DFT results

We ran r2SCAN meta-GGA on NbBeSi (Pnma) and found that its states at the Fermi level is 0.35 per eV per atom.